Simulation summary

r²SCAN gives cubic BaZrO₃ (Pm3̄m) a unit cell volume (5 atoms) of 74.36 Å³ and a volume per atom of 14.87 Å³.
LDA gives trigonal InGa₃P₂As₂ (P3m1) a unit cell volume of 177.6 Å³ and a number of formula units Z of 1.
r²SCAN gives tetragonal U₂N₂Po (I4/mmm) a unit cell volume (10 atoms) of 202.1 Å³ and a volume per atom of 20.21 Å³.
r²SCAN gives tetragonal ErMn₂Si₂ (I4/mmm) a unit cell volume of 154.9 Å³ and a number of formula units Z of 2.
GGA-PBE predicts that hexagonal LiMg₇ (P6̄m2) has a unit cell volume of 178.2 Å³ and a number of formula units Z of 1.
HISS predicts that triclinic Cu₂CdSiSeSTe₂ (P1) has a unit cell volume (Z = 1) of 193.5 Å³.
r²SCAN gives NiCuGaAl (F-43m) a unit cell volume of 197.1 Å³ and a number of atoms in the cell of 16.
MACE-MPA-0+D3(BJ) (machine-learned potential) gives monoclinic In₄GaSb₂As₃ (Cm) a unit cell volume of 594.8 Å³ and a number of formula units Z of 2.
r²SCAN gives cubic Nb₃W (Pm3̄n) a unit cell volume of 142.1 Å³ and a number of atoms in the cell of 8.
r²SCAN gives monoclinic CaCu₅Sb (P2₁/m) a unit cell volume of 227.9 Å³ and a number of atoms in the cell of 14.
HSE06 gives tetragonal CsCaTlF₄ (I4mm) a unit cell volume of 293.3 Å³ and a number of atoms in the cell of 14.
PET-OMAD-S (machine-learned potential) gives tetragonal Ag₂PbSnTe₄ (I4̄) a unit cell volume (Z = 2) of 571.7 Å³.
GGA-PBEsol predicts that rock-salt TiN has a unit cell volume of 74.96 Å³ and a number of atoms in the cell of 8.
r2SCAN+rVV10 predicts that Li2SrNF (Cmcm) has a unit cell volume of 293.8 Å³ and a number of atoms in the cell of 20.
vdW-DF-cx gives chalcopyrite ZnSiAs2 (I-42d) a unit cell volume of 354.6 Å³ and a number of formula units Z of 4.
rVV10 gives rhombohedral SnSb₂Te₄ (R3̄m) a unit cell volume (hexagonal axes, 21 atoms) of 714.9 Å³.
GGA-PBE gives alpha-quartz SiO₂ (P3₂21) a unit cell volume (9 atoms) of 114.9 Å³ and a volume per atom of 12.77 Å³.
PW91 gives tetragonal Cd₂ZnSe₃ (I4̄m2) a unit cell volume (Z = 2) of 333.2 Å³ and a volume per atom of 27.76 Å³.
r²SCAN predicts that In2SiF6 (Fm-3m) has a unit cell volume of 600.8 Å³, a number of atoms in the cell of 36 and a volume per atom of 16.69 Å³.
vdW-DF3-opt2 gives monoclinic Ag₂MoI₄O₁₄ (C2/c) a unit cell volume (Z = 4) of 1199 Å³ and a volume per atom of 14.27 Å³.
GGA-PBE gives BaNd2NiO5 (Immm) a unit cell volume of 270.9 Å³ and a number of formula units Z of 2.
LDA+U predicts that rutile NbO₂ has a unit cell volume of 70.46 Å³ and a number of atoms in the cell of 6.
r2SCAN+rVV10 predicts that triclinic C₉H₁₁FN₂O₃ (P1̄) has a unit cell volume (Z = 2) of 444.1 Å³.
r2SCAN-L gives W5Mo (P4/mmm) a unit cell volume (Z = 1) of 96.33 Å³ and a volume per atom of 16.06 Å³.